Simulation summary

DFT (r2SCAN) gives LiCu2TaS4 (P-42m) a volume of the conventional unit cell (Z = 1) of 182.7 Å³. mBEEF gives Ba2AuN (R3m) a cell volume V (hexagonal axes, Z = 3) of 343.2 Å³ and a volume per atom of 28.60 Å³. DFT (PBEsol) predicts that In2GaAlO6 (R3, no. 146) has a cell volume V (hexagonal axes) of 326.7 Å³, a number of atoms in the cell of 30 and a volume per atom of 10.89 Å³. HSEsol gives MgHg2Cd8TcS12 (P1, no. 1) a cell volume (24 atoms) of 585.4 Å³. hybrid DFT (HSE06) predicts that Rb2NaP (P6_3/mmc, no. 194) has a unit cell volume of 273.6 Å³ and a number of formula units Z of 2. r²SCAN+rVV10 gives CsHoZnTe3 (Cmcm, no. 63) a volume of the conventional unit cell (Z = 4) of 845.3 Å³. r²SCAN+U gives NiSc2GeO6 (R3, no. 146) a unit cell volume (hexagonal axes, Z = 3) of 316.5 Å³. PET-OMat-S (machine-learned potential) gives LiCuGa2Te4 (I-42m, no. 121) a unit cell volume (16 atoms) of 466.1 Å³ and a volume per atom of 29.13 Å³. DFT (PBEsol) predicts that Cu6SnGe (Pmm2) has a cell volume V of 104.6 Å³ and a number of formula units Z of 1. DFT (r2SCAN) gives Li2AlB4 (R-3m, no. 166) a cell volume V (hexagonal axes) of 218.0 Å³ and a number of atoms in the cell of 21. DFT (r2SCAN) gives Fr2PoI4Br2 (I4/mmm, no. 139) a cell volume (Z = 2) of 830.0 Å³. DFT (r2SCAN) gives MgNiP (P2_13, no. 198) a cell volume V of 182.0 Å³ and a number of atoms in the cell of 12. DFT (r2SCAN) gives lanthanum sesquioxide (La2O3) (Cmc2_1, no. 36) a cell volume V (20 atoms) of 340.8 Å³ and a volume per atom of 17.04 Å³. DFT (r2SCAN) gives La3Al4 (Cmcm, no. 63) a cell volume (28 atoms) of 748.7 Å³. rev-vdW-DF2 gives SiI4 (Pa-3) a cell volume (40 atoms) of 1650 Å³. DFT (r2SCAN) predicts that K2Na3AuO4 (C2/m) has a volume of the unit cell of 330.6 Å³, a number of formula units Z of 2 and a volume per atom of 16.53 Å³. DFT (PBEsol) gives RhPd (P4/mmm) a volume of the unit cell (2 atoms) of 28.01 Å³. r²SCAN+D4 gives ditellurium chloride (Te2Cl) (Fmmm, no. 69) a unit cell volume (Z = 8) of 749.5 Å³. HISS predicts that La2RhPtGa6 (Amm2, no. 38) has a unit cell volume (20 atoms) of 396.8 Å³. SevenNet-0 (machine-learned potential) predicts that CaAgCu3Ni (Cm, no. 8) has a cell volume V of 180.5 Å³ and a number of atoms in the cell of 12. DFT (PBEsol) predicts that TaMo2O8 (C2/m, no. 12) has a volume of the unit cell of 356.7 Å³ and a number of atoms in the cell of 22. r²SCAN+D4 gives CdSb4Se4 (P-3m1) a volume of the unit cell (9 atoms) of 252.2 Å³. PET-OMat-S (machine-learned potential) predicts that Ba2CuO2Cl (R-3m, no. 166) has a unit-cell volume (hexagonal axes) of 467.0 Å³ and a number of atoms in the cell of 18. SevenNet-l3i5 (machine-learned potential) gives ZrTa2NbN4 (P-6m2, no. 187) a conventional cell volume (Z = 1) of 88.75 Å³. DFT (PBE) gives Cd2SeTe (R-3m) a unit cell volume (hexagonal axes) of 315.0 Å³, a number of formula units Z of 3 and a volume per atom of 26.25 Å³. r²SCAN+D3 gives orthorhombic calcium zirconium trioxide (Pnma, no. 62) a volume of the conventional unit cell of 255.6 Å³ and a number of atoms in the cell of 20. PBE+D3 gives BGO (bismuth orthogermanate) a conventional cell volume (Z = 4) of 1176 Å³ and a volume per atom of 15.48 Å³. r²SCAN+rVV10 gives Ac2O2Se (I4/mmm, no. 139) a cell volume V of 224.4 Å³, a number of formula units Z of 2 and a volume per atom of 22.44 Å³. DFT (PBEsol) gives Mo2WGe2 (P4/mbm, no. 127) a cell volume of 149.8 Å³ and a number of formula units Z of 2. r²SCAN+rVV10 predicts that Rb2HgTcCl6 (C2/m, no. 12) has a unit cell volume (Z = 2) of 721.8 Å³. DFT (r2SCAN) predicts that SnSi5 (Cmce) has a cell volume V of 3095 Å³ and a number of formula units Z of 24. PBEsol+D3 gives hexagonal zinc telluride (P6_3mc, no. 186) a volume of the conventional unit cell of 109.0 Å³ and a number of atoms in the cell of 4.